CdIn4P4Se [R3m, rhombohedral] | PET-OMAD-S (machine-learned potential) | lowest optical phonon frequency at Γ (imaginary shown as negative): 31.91 cm^-1 | κl,avg (300 K): 13.58 W/m·K | κL perpendicular to c at 300 K: 15.62 W/m·K | lattice contribution to the c-axis thermal conductivity at 300 K: 9.513 W/m·K | κl,avg (300 K, no isotope scattering): 13.76 W/m·K
Ga3AlSb4 [Amm2], +2.4% uniaxial strain along [001], other dimensions held | r2SCAN | lowest optical phonon frequency at Γ (imaginary shown as negative): 46.36 cm^-1
GePb [C2/m, monoclinic], at a pressure of 2 GPa | PBEsol | lowest optical phonon frequency at Γ (imaginary shown as negative): 20.04 cm^-1
Cu3Au-type InPt3 | r2SCAN | lowest optical phonon frequency at Γ (imaginary shown as negative): 99.00 cm^-1